[DFT (r2SCAN)] W2NbB2 [P4/mbm, tetragonal]: cell volume V (10 atoms) = 118.5 Å³
[r²SCAN+D3(BJ)+SOC] Ti6Zn2AlIn3 [I4mm, tetragonal]: volume of the unit cell = 404.5 Å³, number of atoms in the cell = 24, volume per atom = 16.86 Å³
[DFT-LDA] InGa2BN4 [R3m, rhombohedral]: unit-cell volume (hexagonal axes, Z = 3) = 259.6 Å³
[MACE-MPA-0 (machine-learned potential)] Pb2SnGeS6 [Amm2, orthorhombic] (remark: doubtful: it relaxed to a cell whose proportions differ from the given one's by over 8%): conventional cell volume = 631.2 Å³, number of atoms in the cell = 20
[DFT (r2SCAN)] Li8MgAl10O20 [P-1, triclinic]: unit cell volume = 321.8 Å³, number of formula units Z = 1, volume per atom = 8.250 Å³
[EAM (force field)] AgCuAl4 [P3m1]: cell volume (Z = 1) = 95.82 Å³
[r²SCAN+rVV10] γ′-Fe4N [Pm-3m, cubic]: volume of the unit cell (Z = 1) = 54.41 Å³, volume per atom = 10.88 Å³
[TM] MgHgO2 [R-3m, rhombohedral]: unit cell volume (hexagonal axes) = 159.3 Å³, number of formula units Z = 3